Computed values

According to r²SCAN+rVV10, tetragonal LaOF(100) on an orthorhombic Si₂CN₄(100) substrate has a work of separation of 1.61 J/m², a shortest distance across of 1.62 Å and an interface dipole of -2.58 eV.